First-principles data

At the r2SCAN+U level, CrF2 in Immm shows a unit cell volume of 76.14 Å³ and a number of atoms in the cell of 6.
At the r2SCAN meta-GGA level, hexagonal Zr3N in P6_322 shows a unit cell volume (8 atoms) of 146.5 Å³.
According to mBEEF, orthorhombic Al2STe2 in Imm2 has a unit cell volume (10 atoms) of 305.0 Å³ and a volume per atom of 30.50 Å³.
According to r2SCAN+rVV10, monoclinic LuI2Br in C2/m has a unit cell volume of 620.5 Å³ and a number of formula units Z of 4.
At the PET-OMAD-S+D3(BJ) (machine-learned potential) level, monoclinic Mo4S5Se3 in Pm shows a unit cell volume of 207.0 Å³ and a number of atoms in the cell of 12.
According to r2SCAN meta-GGA, monoclinic Sr5Cu6ThO12 in C2/m has a unit cell volume of 635.0 Å³, a number of atoms in the cell of 48 and a volume per atom of 13.23 Å³.
At the DFT-LDA level, tetragonal Zr5Ru3 in P4/mmm shows a unit cell volume (8 atoms) of 141.4 Å³.
At the r2SCAN+U+rVV10 level, Fe(NH3)3F3 in P21/c shows a unit cell volume of 531.8 Å³, a number of formula units Z of 4 and a volume per atom of 8.310 Å³.
At the DFT-LDA level, rhombohedral Pd6Te5S in R32 shows a unit cell volume (hexagonal axes, Z = 3) of 707.1 Å³.
At the r2SCAN+D3(BJ) level, monoclinic ZrTi3Se12 in Cm shows a unit cell volume of 709.7 Å³, a number of atoms in the cell of 32 and a volume per atom of 22.18 Å³.
According to r2SCAN meta-GGA, BaBeTh2N4 in Cmcm has a unit cell volume of 532.8 Å³ and a number of atoms in the cell of 32.
At the r2SCAN meta-GGA level, hexagonal Na2Cu2TeSe in P-6m2 shows a unit cell volume of 131.5 Å³ and a number of formula units Z of 1.
At the PBE0 level, cubic aluminum antimonide shows a unit cell volume (Z = 4) of 234.6 Å³.
At the GGA-PBE level, cubic Li2Ni3C in P4_332 shows a unit cell volume (24 atoms) of 234.0 Å³.
According to rigid-ion Morse (force field), trigonal NiO (nickel oxide) in P3m1 has a unit cell volume (10 atoms) of 118.8 Å³.
At the r2SCAN meta-GGA level, Ca6IrAu2 in P21/c shows a unit cell volume (Z = 2) of 543.6 Å³.